DFT results

When RbHIBr [Pm, monoclinic] is calculated with r²SCAN+rVV10, the shortest H–Br bond length is 1.63 Å, the shortest H–I bond length is 2.01 Å and the shortest Rb–Br bond length is 3.55 Å.

We ran r²SCAN+rVV10 on Tl3SbS3 [R3m] and found that its shortest Sb–S bond length is 2.44 Å and its shortest Tl–S bond length is 3.02 Å.

When InCr₃Te₃ [P6₃/m, hexagonal] is calculated with r2SCAN meta-GGA, the shortest Cr–Te bond length is 2.75 Å and the shortest In–Te bond length is 3.58 Å.

When CaLaFe₂Ge₄ [P1, triclinic] is calculated with r2SCAN meta-GGA, the shortest Fe–Ge bond length is 2.38 Å, the shortest Ca–Ge bond length is 3.12 Å and the shortest La–Fe bond length is 3.17 Å.

When BiMgGaS₄ [Imma, orthorhombic] is calculated with r2SCAN meta-GGA, the shortest Ga–S bond length is 2.31 Å, the shortest Mg–S bond length is 2.63 Å and the shortest Bi–S bond length is 2.78 Å.

We ran r²SCAN+rVV10 on C₁₆H₁₃BrO₂S [P1̄, triclinic] and found that its shortest C–H bond length is 1.08 Å, its shortest C–O bond length is 1.37 Å, its nearest-neighbour C–C distance is 1.38 Å, its shortest O–S bond length is 1.50 Å and its shortest C–Br bond length is 1.90 Å.

When Cu₅Zn₇In [Imm2, orthorhombic] is calculated with r2SCAN meta-GGA, the nearest-neighbour Cu–Cu distance is 2.45 Å, the shortest Cu–Zn bond length is 2.47 Å and the shortest Zn–In bond length is 2.87 Å.

We ran r²SCAN+U on BaWF₆ [C2/m, monoclinic] and found that its shortest W–F bond length is 1.94 Å and its shortest Ba–F bond length is 2.74 Å.

When KGdMgTe₃ [Cmcm, orthorhombic] is calculated with r²SCAN+rVV10, the shortest Mg–Te bond length is 2.75 Å, the shortest Gd–Te bond length is 3.12 Å and the shortest K–Te bond length is 3.54 Å.

When NaYTeSe [R3m, rhombohedral] is calculated with r²SCAN+rVV10, the shortest Y–Se bond length is 2.89 Å, the shortest Na–Se bond length is 3.05 Å and the shortest Y–Te bond length is 3.06 Å.

When Tl₃TbAc₂Te₆ [C2/m, monoclinic] is calculated with r²SCAN+rVV10, the shortest Tb–Te bond length is 3.12 Å, the shortest Ac–Te bond length is 3.31 Å and the shortest Tl–Te bond length is 3.43 Å.

When antifluorite Be₂C is calculated with r2SCAN meta-GGA, the shortest Be–C bond length is 1.87 Å.

We ran r²SCAN+rVV10 on Ba4Rh [Cmce] and found that its shortest Ba–Rh bond length is 2.96 Å.

When Cs₄Au₆S₅ [P31m, trigonal] is calculated with r²SCAN+rVV10, the shortest Au–S bond length is 2.31 Å and the shortest Cs–S bond length is 3.48 Å.

When CuTaO₃F [P1̄, triclinic] is calculated with r2SCAN meta-GGA, the shortest Ta–O bond length is 1.78 Å, the shortest Cu–O bond length is 1.85 Å and the shortest Cu–F bond length is 2.00 Å.

When TlMoF₄ [C2/c, monoclinic] is calculated with r²SCAN+U, the shortest Mo–F bond length is 2.04 Å and the shortest Tl–F bond length is 2.57 Å.